| Crystal | Symmetry | Case | Functional | Remark | Result |
|---|---|---|---|---|---|
| cubic AgMo₃ | Pm3̄n, No. 223 | - | PET-OMat-S (machine-learned potential) | - | atomic volume 16 A^3/atom |
| alpha-Ti | P63/mmc | at 5 GPa | GFN1-xTB (tight binding) | without LO-TO splitting | highest optical phonon frequency at Γ 318 cm^-1 |
| orthorhombic NbTi₂Zr₂N₅(010) surface | Immm, No. 71 | 8.8 Å film | PET-OMAD-S (machine-learned potential) | - | surface energy 1.2 J/m² |
| tetragonal CuIrWTi | P4mm, No. 99 | - | PET-OMAD-S (machine-learned potential) | doubtful: the cell is unstable against strain in DFT | elastic stiffness constant C11 201.9 GPa; elastic stiffness constant C12 265.1 GPa; elastic stiffness constant C13 179.9 GPa; elastic stiffness constant C33 325.2 GPa; elastic stiffness constant C44 117.2 GPa |
| rock-salt HfN | Fm-3m | at 12 GPa | DFT (PBEsol) | without LO-TO splitting | highest optical phonon frequency at Γ 549 cm^-1 |
| hexagonal Co₃Si | P6₃/mmc, No. 194 | - | DFT (r2SCAN) | - | formation enthalpy -0.1 eV per atom |
| hexagonal Mo₃InS₃ | P6₃/m, No. 176 | - | DFT (r2SCAN) | - | formation enthalpy -0.6 eV per atom |
| hexagonal Ga₅IrBa₅ | P6̄m2, No. 187 | - | DFT (r2SCAN) | - | atomic volume 29 A^3/atom |